First-principles data

[PBEsol+D3(BJ)] Na2Li [#140]: unit-cell volume (Z = 4) = 344.7 Å³